DFT results

Ba8Zn3HgO12 (P1)
functional: r2SCAN meta-GGA
unit-cell volume: 430.2 Å³
number of formula units Z: 1

LiPt2Al (I4/mmm)
functional: r2SCAN meta-GGA
unit cell volume (Z = 2): 106.6 Å³

NbNi6In (P4/mmm)
functional: r2SCAN meta-GGA
unit cell volume: 98.53 Å³
number of formula units Z: 1

CoVAl (I4mm)
functional: revTPSS
volume of the unit cell (Z = 2): 72.88 Å³

ScAl2B6 (P6/mmm)
functional: r2SCAN meta-GGA
volume of the unit cell: 80.55 Å³
number of formula units Z: 1

TaSe3 (Pnma)
functional: optB86b-vdW
cell volume V (Z = 4): 341.9 Å³

Sr2CoRuO6 (C2/m)
functional: r2SCAN meta-GGA
volume of the conventional unit cell: 238.8 Å³
number of atoms in the cell: 20

ZnGeN2 (R3m)
functional: DFT (PBEsol)
volume of the unit cell (hexagonal axes, Z = 3): 138.3 Å³
volume per atom: 11.52 Å³

K4Mo2O7(O2) (P1)
functional: HSE06 hybrid DFT
cell volume: 269.2 Å³
number of atoms in the cell: 15
volume per atom: 17.95 Å³

W2NiIr9 (P4/mmm)
functional: r2SCAN meta-GGA
unit cell volume: 170.3 Å³
number of formula units Z: 1

rock-salt ScN (Fm-3m)
functional: DFT-LDA
conventional cell volume: 87.21 Å³
number of atoms in the cell: 8

LiC2Se2 (C2/m)
functional: r2SCAN meta-GGA
unit cell volume (20 atoms): 422.7 Å³

K5Ag6TbCu2F32 (C2)
functional: HSE06 hybrid DFT
unit cell volume (92 atoms): 1531 Å³
volume per atom: 16.64 Å³

Tl2CdGeTe4 (I-42m)
functional: r2SCAN meta-GGA
unit cell volume (Z = 2): 526.6 Å³

HfNbPt14 (Cmmm)
functional: r2SCAN meta-GGA
conventional cell volume: 500.6 Å³
number of formula units Z: 2
volume per atom: 15.64 Å³

GdFe2Si2 (I4/mmm)
functional: r2SCAN meta-GGA
remark: doubtful: the cell isn't fully relaxed
unit cell volume: 151.0 Å³
number of formula units Z: 2